| Compound | Space group | Method | Density [g/cm³] | Atomisation energy per atom [eV/atom] |
|---|---|---|---|---|
| HgAu2SnSe4 | Pc | r2SCAN+rVV10 | 7.79 | 3.01 |